At the DFT (r2SCAN) level, Mg3Se2S in No. 71 shows a static dielectric constant ε_0 of 17.2.
Experimentally, MgO (cubic, Fm-3m) has a thermal conductivity of 36 W/(m K). At the DFT (r2SCAN) level, wurtzite MgO in No. 186 (at 300 K) shows a lattice component of thermal conductivity (κ_l) of 110 W/(m K), a k_L (no isotope scattering) of 120 W/(m K), a lattice thermal conductivity at a grain size of 100 nm of 61 W/(m K), a thermal diffusivity due to phonons of 43 mm²/s, a constant-volume heat capacity of 2.54 MJ/(m³ K) and a heat-capacity-weighted anharmonic phonon linewidth as a percentage of frequency of 0.43.
According to DFT (r2SCAN), CuCoHfS4 in No. 74 has a Bader partial charge averaged over Cu sites of 0.61 e, a Bader partial charge averaged over Co sites of 0.85 e, a Bader partial charge averaged over Hf sites of 2.23 e and a Bader partial charge averaged over S sites of -0.92 e.
According to DFT (r2SCAN), Rb3Rh2H9 in No. 194 has a ΔH_f of -0.35 eV atom⁻¹.
According to DFT-PBEsol, InAl3SbAs3 in P3m1 has a volume of 25.7 Å^3/atom.
According to DFT (r2SCAN), ordered Ga0.25Al0.75As in No. 215 has a V_zz at the Ga nucleus of 0.00 ×10²¹ V/m², a V_zz at the Al nucleus of -0.035 ×10²¹ V/m², an Al quadrupolar asymmetry parameter η_Q of 0.00, an unsigned quadrupole coupling constant (QCC) of Al of 0.124 MHz, a maximum aluminum nuclear quadrupole resonance (NQR) frequency of 0.037 MHz and a V_zz at the As nucleus of 5.04 ×10²¹ V/m².
According to DFT (r2SCAN), Ba3Tb2P4S16 in No. 60 (remark: 4f levels left out) has a computed band gap E_g of 2.74 eV.
According to r2SCAN+rVV10, Ba2Cu2Si in No. 166 has a Ba quadrupolar asymmetry parameter η_Q of 0.00 and a Cu quadrupolar asymmetry parameter η_Q of 0.00.
According to a learned potential, a-As45S23.4Te17.6Ge14 has a density of 4.236 g/cm3, an atomic number density ρ_0 of 34.536 atoms/nm³ and a mean coordination number of 2.761.
At the DFT (r2SCAN) level, Cs2SnAs2O6 in No. 164 (at 600 K) shows an intragrain lattice thermal conductivity along a for a grain size of 100 nm of 1.6 W/(m K), an intragrain lattice thermal conductivity along b for a grain size of 100 nm of 1.6 W/(m K) and a lattice contribution to the thermal conductivity along c within one grain of size 100 nm of 0.34 W/(m K).
At the r2SCAN+D3(BJ) level, Hf3Te2 in No. 139 shows a volume of 24.7 Å^3/atom.
At the HISS level, HfNbW2Si2 in No. 38 shows a volume of 15.9 Å^3/atom.
At the DFT (r2SCAN) level, Hf4MoN4 in No. 87 shows a volume of 12.3 Å^3/atom.
At the r2SCAN+rVV10 level, CaLa2MgN in No. 123 shows a position of the reflectivity dip of 570 nm and a reflectivity at the bottom of the spectral dip of 44 %.
At the r2SCAN with spin–orbit coupling level, free holes in RbHoS2 in No. 166 shows a maximum power factor divided by relaxation time at 300 K of 7.8 ×10¹⁰ W/(m K² s), a maximum power factor divided by relaxation time at 600 K of 20 ×10¹⁰ W/(m K² s) and a maximum power factor divided by relaxation time at 900 K of 39 ×10¹⁰ W/(m K² s).
According to r2SCAN+rVV10, LaTe3 in No. 63 has a layer exfoliation energy of 22.0 meV/Å^2, an E_exfol/atom of 53 meV/atom, a monolayer density of states at the Fermi level of 0.20 per eV per atom, a monolayer work function of 5.22 eV and a vertical distance between the top and bottom atoms of a layer of 9.54 Å.